DFT results

crystal	space group	functional	result
monoclinic Li4PtIrO6	C2, #5	r²SCAN shifted to the HSE06 gap	calculated absorption onset relative to the band gap 0.00 eV; direct-transition absorption onset at α = 10 × 10⁴ cm⁻¹ 1.88 eV; ideal solar cell efficiency for a 0.5 μm thick absorber with direct absorption only 21.3 %
hexagonal NiCN2	P63/mmc, #194	r²SCAN shifted to the HSE06 gap	calculated absorption onset relative to the band gap 0.35 eV; direct-transition absorption onset at α = 10 × 10⁴ cm⁻¹ 3.72 eV; direct absorption coefficient at 589 nm 0.00 per μm; ideal solar cell efficiency for a 0.5 μm thick absorber with direct absorption only 0.6 %
monoclinic Ca2Ag2IrO6	C2/m, #12	r²SCAN shifted to the HSE06 gap	calculated absorption onset relative to the band gap 0.15 eV; direct-transition absorption onset at α = 10 × 10⁴ cm⁻¹ 2.03 eV; direct absorption coefficient at 589 nm 15 per μm; ideal solar cell efficiency for a 0.5 μm thick absorber with direct absorption only 28.6 %
rhombohedral CsK2UF6	R3, #146	r²SCAN+U shifted to the HSE06 gap	calculated absorption onset relative to the band gap 1.59 eV; direct-transition absorption onset at α = 10 × 10⁴ cm⁻¹ 3.81 eV; direct absorption coefficient at 589 nm 0.35 per μm; ideal solar cell efficiency for a 0.5 μm thick absorber with direct absorption only 8.3 %
hexagonal TlPuSe2	P63/mmc, #194	r²SCAN+rVV10 shifted to the HSE06 gap	calculated absorption onset relative to the band gap 0.84 eV; direct-transition absorption onset at α = 10 × 10⁴ cm⁻¹ 2.79 eV; direct absorption coefficient at 589 nm 0.00 per μm; ideal solar cell efficiency for a 0.5 μm thick absorber with direct absorption only 7.0 %
tetragonal BaHfSeS2	P4/mmm, #123	r²SCAN+rVV10 shifted to the HSE06 gap	calculated absorption onset relative to the band gap 0.42 eV; direct-transition absorption onset at α = 10 × 10⁴ cm⁻¹ 2.17 eV; direct absorption coefficient at 589 nm 8.5 per μm; ideal solar cell efficiency for a 0.5 μm thick absorber with direct absorption only 20.8 %
orthorhombic KCuHfS3	Cmcm, #63	r²SCAN shifted to the HSE06 gap	calculated absorption onset relative to the band gap 0.07 eV; direct-transition absorption onset at α = 10 × 10⁴ cm⁻¹ 2.97 eV; direct absorption coefficient at 589 nm 1.9 per μm; ideal solar cell efficiency for a 0.5 μm thick absorber with direct absorption only 24.6 %
triclinic MnGa2Te3S	P1, #1	r²SCAN+rVV10 shifted to the HSE06 gap	calculated absorption onset relative to the band gap 0.34 eV; direct-transition absorption onset at α = 10 × 10⁴ cm⁻¹ 2.65 eV; direct absorption coefficient at 589 nm 0.00 per μm; ideal solar cell efficiency for a 0.5 μm thick absorber with direct absorption only 12.0 %
tetragonal Cu2MgSiSe4	I-42m, #121	r²SCAN shifted to the HSE06 gap	calculated absorption onset relative to the band gap 0.07 eV; direct-transition absorption onset at α = 10 × 10⁴ cm⁻¹ 2.99 eV; direct absorption coefficient at 589 nm 1.2 per μm; ideal solar cell efficiency for a 0.5 μm thick absorber with direct absorption only 19.9 %
monoclinic Ba2CrNpS6	C2/m, #12	r²SCAN shifted to the HSE06 gap	calculated absorption onset relative to the band gap 0.27 eV; direct-transition absorption onset at α = 10 × 10⁴ cm⁻¹ 1.42 eV; direct absorption coefficient at 589 nm 18 per μm; ideal solar cell efficiency for a 0.5 μm thick absorber with direct absorption only 23.5 %
tetragonal MnGa2Se4	I-4, #82	r²SCAN shifted to the HSE06 gap	calculated absorption onset relative to the band gap 0.08 eV; direct-transition absorption onset at α = 10 × 10⁴ cm⁻¹ 3.22 eV; direct absorption coefficient at 589 nm 0.00 per μm; ideal solar cell efficiency for a 0.5 μm thick absorber with direct absorption only 7.6 %
monoclinic Rb3CePu2O9	Cm, #8	r²SCAN shifted to the HSE06 gap	calculated absorption onset relative to the band gap 0.01 eV; direct-transition absorption onset at α = 10 × 10⁴ cm⁻¹ 2.29 eV; direct absorption coefficient at 589 nm 0.00 per μm; ideal solar cell efficiency for a 0.5 μm thick absorber with direct absorption only 17.0 %
tetragonal Zr2Ni2GaBi	I-42d, #122	r²SCAN shifted to the HSE06 gap	calculated absorption onset relative to the band gap 0.31 eV; direct-transition absorption onset at α = 10 × 10⁴ cm⁻¹ 1.34 eV; direct absorption coefficient at 589 nm 46 per μm; ideal solar cell efficiency for a 0.5 μm thick absorber with direct absorption only 15.2 %
perovskite CaMnO3	Pnma, #62	r²SCAN+U shifted to the HSE06 gap	calculated absorption onset relative to the band gap 0.02 eV; direct-transition absorption onset at α = 10 × 10⁴ cm⁻¹ 2.66 eV; direct absorption coefficient at 589 nm 0.00 per μm; ideal solar cell efficiency for a 0.5 μm thick absorber with direct absorption only 11.2 %
monoclinic CsCdRuCl6	C2, #5	r²SCAN+rVV10 shifted to the HSE06 gap	calculated absorption onset relative to the band gap 0.03 eV; direct-transition absorption onset at α = 10 × 10⁴ cm⁻¹ 3.96 eV; direct absorption coefficient at 589 nm 1.0 per μm; ideal solar cell efficiency for a 0.5 μm thick absorber with direct absorption only 10.4 %
Ca3CoIrO6	C2/c	r²SCAN+U shifted to the HSE06 gap	calculated absorption onset relative to the band gap 0.03 eV; direct-transition absorption onset at α = 10 × 10⁴ cm⁻¹ 1.82 eV; direct absorption coefficient at 589 nm 7.3 per μm; ideal solar cell efficiency for a 0.5 μm thick absorber with direct absorption only 23.8 %